First-principles data

According to GW (G0W0 from r2SCAN), hexagonal potassium disulfide [P-62m] has a calculated minimum vertical gap between the valence and conduction bands of 4.44 eV, a QP renormalization factor Z_VBM of 0.79 and a Z factor at the conduction band edge of 0.81.
At the HSE level, trigonal NiHfBr6 [P-31c] shows a calculated minimum vertical gap between the valence and conduction bands of 3.73 eV.